* WPt$_{6}$Ag (P4/mmm): r2SCAN meta-GGA product of resistivity and electron mean free path along the least favourable axis 20.8 ×10⁻¹⁶ Ω m²
* Li8TaNb7O24 (R3), Mg on Li's site, site 9b at 0.17 0.83 0.33, in the growth that favours it most: r²SCAN with HSE06 band edges (remark: further charges may be stable) charge-state +1 formation energy (E$_{F}$ at the VB maximum) -3.93 eV
* KPuSnCl$_{6}$ (P4$_{2}$nm): r²SCAN+U depth of the other spin channel's band edge below the valence band maximum 0.60 eV, absolute difference between majority- and minority-spin CBM energies 1.52 eV
* K$_{3}$Y(BO$_{3}$)$_{2}$ (Pnnm), p-type conduction: r²SCAN+SOC 600 K Seebeck coefficient when doped to 1e+18 carriers per cubic centimeter 703 μV/K, 600 K Seebeck coefficient when doped to 1e+19 carriers per cubic centimeter 505 μV/K, 600 K Seebeck coefficient when doped to 1e+20 carriers per cubic centimeter 308 μV/K, 600 K Seebeck coefficient when doped to 1e+21 carriers per cubic centimeter 126 μV/K
* NiAuS$_{2}$ (R-3m): r²SCAN+SOC nickel orbital moment m$_{orb}$ for S ∥ c 0.041 μB, sulfur orbital moment m$_{orb}$ for S ∥ c -0.005 μB, local orbital moment on Ni for spin quantisation along the a axis 0.039 μB, local orbital moment on S for spin quantisation along the a axis 0.001 μB
* K2Sc2Sb2O (I4/mmm): r²SCAN+rVV10 electric field gradient (EFG) V$_{zz}$ at potassium nuclei 0.59 ×10²¹ V/m², η$_{Q}$(K) 0.00, magnitude of e²qQ/h at the K site 0.861 MHz, highest ν$_{NQR}$(K) 0.430 MHz, electric field gradient (EFG) V$_{zz}$ at scandium nuclei -1.98 ×10²¹ V/m², η$_{Q}$(Sc) 0.91
* La4CoGe2 (P21/m): r2SCAN meta-GGA La 5d contribution to N(E$_{F}$) in states per eV per La atom 0.48, La 4f contribution to N(E$_{F}$) in states per eV per La atom 0.057, Co 3d contribution to N(E$_{F}$) in states per eV per Co atom 0.21, Ge 4s contribution to N(E$_{F}$) in states per eV per Ge atom 0.012, Ge 4p contribution to N(E$_{F}$) in states per eV per Ge atom 0.20
* HfZrO$_{4}$ (Pc), complex of Hf-site Mg and interstitial H, alloy in an ordered configuration: HSE06 hybrid DFT total magnetization for charge state q = -1 0 μB, total magnetization for charge state q = -3 0 μB
* KMoO$_{2}$(AsO$_{4}$) (Pnma): r2SCAN meta-GGA mean net atomic charge of K from Bader analysis 0.89 e, mean net atomic charge of Mo from Bader analysis 2.83 e, mean net atomic charge of As from Bader analysis 2.85 e, mean net atomic charge of O from Bader analysis -1.10 e
* tetradymite (Bi$_{2}$Te$_{2}$S): r²SCAN+rVV10 crystal density 7.34 g/cm^3, ΔE vs. competing phases -11 meV/atom, atomisation energy per atom 2.98 eV/atom; vs lab value: density = 7.332 g/cm³ (tetradymite, natural mineral)
* In$_{8}$As$_{3}$Sb$_{5}$ (R3m): DFT (PBEsol) ΔE$_{f}$ -0.10 eV/atom
* (GeO$_{2}$)$_{0.458}$(B$_{2}$O$_{3}$)$_{0.205}$(SiO$_{2}$)$_{0.337}$ glass: r²SCAN with HSE06's shift (remark: a learned potential made the glass) calculated Tauc gap energy E$_{T}$ 6.314 eV, index of refraction at 633 nm 1.510